When AcAgOSe (P4/nmm) is calculated with DFT (PBEsol), the heat of formation is -2.0 eV per atom. We ran PET-MAD-S 1.6 (machine-learned potential) on GeY (I4₁/amd) and found that its heat of formation is -1.0 eV per atom.